First-principles data

barium bismuth tantalum oxide (Ba<sub>2</sub>BiTaO<sub>6</sub>) in Fm-3m, No. 225 was studied in TPSS, where its unit cell volume equals 643.3 Å³, its number of atoms in the cell equals 40 and its volume per atom equals 16.08 Å³.

Within DFT (r2SCAN), NiCu<sub>3</sub> intermetallic in I4/mmm, No. 139 is found to have a cell volume V of 177.9 Å³ and a number of atoms in the cell of 16.